Calculated properties

Within r²SCAN+rVV10, C22H14N8O14 (P-1, No. 2) is found to have a nearest neighbours (H–N) of 1.04 Å, a nearest neighbours (C–H) of 1.08 Å, a nearest neighbours (O–N) of 1.23 Å, a nearest neighbours (C–O) of 1.24 Å and a nearest neighbours (C–C) of 1.37 Å.
the LaSe2 (001) surface (P21/c, No. 14) (outermost layer LaSe2, subsurface LaSe2, LaSe2, LaSe2 and LaSe, from the bulk band edges) was studied in HSE06 hybrid DFT, where its surface ionization energy equals 4.5 eV.
Pt3Ti2Se10 (C2/m, No. 12) was studied in rVV10, where its volume equals 22 Å³ per atom.
Within QSGW, Hg2MgSe3 (Imm2, No. 44) is found to have a least direct gap by QSGW of 1.49 eV.
The (100) surface of Ba3Ge2S7 (P21/c) was studied in r²SCAN+rVV10, where its surface ionization energy equals 5.4 eV.
Ti on Sn's site in Mg2SnGeP4 (I-4) was studied in r²SCAN, against HSE06's band edges, where its defect's acceptor level, above the valence-band top equals 1.53 eV and its defect's deepest level, from the nearer band edge equals 0.74 eV.
RuFe3Sr4O12 (P4/mmm, No. 123) was studied in r²SCAN+U, where its nearest neighbours (Fe–O) equals 1.89 Å, its nearest neighbours (Ru–O) equals 1.92 Å and its nearest neighbours (Sr–O) equals 2.71 Å.
ordered Hf0.25Ti0.75As (P3m1, No. 156) was studied in r2SCAN meta-GGA, where its nearest neighbours (Ti–As) equals 2.53 Å and its nearest neighbours (Hf–As) equals 2.64 Å.
Within r²SCAN+rVV10, Im-3m Na(110) on Imma BaAg2(011) is found to have a work of separation of 0.617 J/m², a shortest distance across of 3.04 Å and a contact potential of 0.674 eV.
a film of tetragonal Pt2Si(100) on cubic NbRuSb(100) was studied in r²SCAN+rVV10 (remark: this method failed a lab check: work of separation), where its work of separation equals 2.69 J/m².
Within r2SCAN meta-GGA, BaAs2O6 (C2/c) (+1.5% uniaxial strain along [001]) (remark: doubtful) is found to have a hole mass (harmonic mean over directions) of 2.052 m_e.
Within r2SCAN meta-GGA, Bi4Ni5Mg4 (R3m, No. 160) is found to have an elastic constant (C11) of 130 GPa, an elastic constant (C12) of 61.1 GPa, an elastic constant (C13) of 50.2 GPa, an elastic constant (C33) of 140 GPa, an elastic constant (C44) of 36.6 GPa and an elastic constant (C14) of 7.8 GPa.
Within r2SCAN meta-GGA, KCaSiO4H (P21, No. 4) is found to have a field gradient Vzz (Si) of 3.64 ×10²¹ V/m² and a field gradient's asymmetry (Si) of 0.35.
ZnZr4Sc (P4/mmm, No. 123) was studied in r2SCAN meta-GGA, where its quadrupole coupling size (Zn) equals 3.85 MHz and its highest NQR line (Zn) equals 1.16 MHz.
ordered Sr0.5Ca0.5O2 (C2, No. 5) (+3% biaxial strain parallel to (001), zero out-of-plane strain) was studied in GGA-PBEsol, where its lowest optical phonon at the zone centre (negative if imaginary) equals 123.3 cm⁻¹.
Within r²SCAN+rVV10 with HSE06 band edges, the rhombohedral MoS2(0001)/orthorhombic Ca3GeO(110) interface is found to have a valence offset (film less substrate) of -0.995 eV and a conduction offset (film less substrate) of -0.194 eV.